DFT results

| Formula | Symmetry | Functional | Conventional cell volume (Z = 4) [Å³] |
|---|---|---|---|
| NiScAlS<sub>4</sub> (nickel scandium aluminum sulfide) | Cc | r²SCAN+rVV10 | 500.1 |